First-principles data

GGA-PBEsol gives a Ti2CoIn(100) slab in C2/m, no. 12 (12.3 Å film) a γ_surf of 1.83 J m⁻².
r²SCAN predicts that the (001) surface of Sc3Sb2Te in I4/mmm has a γ_surf of 0.51 J m⁻².
r2SCAN+rVV10 gives a CsPbF3(10-14) slab in R3c, no. 161 a γ_surf of 0.27 J m⁻².
r²SCAN gives the (331) surface of Pd2ZrIn in Fm-3m a γ_surf of 1.54 J m⁻².
r2SCAN+rVV10 predicts that an InAlS3(20-21) slab in P61, no. 169 (remark: perhaps lowered by a distortion) has a γ_surf of 0.67 J m⁻².
LDA gives a U2RuC2(001) slab in I4/mmm, no. 139 (12.3 Å film) (remark: doubtful) a γ_surf of 2.43 J m⁻².
r²SCAN predicts that a SrB12H12(10-10) slab in P31c, no. 159 (outermost layer H, subsurface a half-occupied layer of H, BH and BH) has a γ_surf of 0.16 J m⁻².
r2SCAN+rVV10 predicts that a Ba4CuGaN4(100) slab in Cmmm, no. 65 has a γ_surf of 0.54 J m⁻².
r²SCAN predicts that a (001) slab of Sn2O(CN2) in Pccn, no. 56 (outermost layer a half-occupied layer of O, subsurface N) has a γ_surf of 0.42 J m⁻².
r2SCAN+U+rVV10 gives the (010) surface of TiV2O7 in C2/c a γ_surf of 0.90 J m⁻².
LDA predicts that a Ti6C5(10-1) slab in C2/m, no. 12 has a γ_surf of 2.30 J m⁻².
r²SCAN gives a filled beta-Mn-type Mo3Pd2N(100) slab a γ_surf of 2.71 J m⁻².
r²SCAN predicts that a Ra2SiO4(011) slab in Pnma, no. 62 has a γ_surf of 0.77 J m⁻².
r²SCAN gives a LaMgGe(010) slab in Cmcm, no. 63 a γ_surf of 0.14 J m⁻².
MACE-MPA-0 (machine-learned potential) predicts that a FeCo2B(010) slab in Pnma, no. 62 (16.3 Å film) has a γ_surf of 2.87 J m⁻².
r²SCAN gives a K2HgSiO4(100) slab in I-4, no. 82 a γ_surf of 0.40 J m⁻².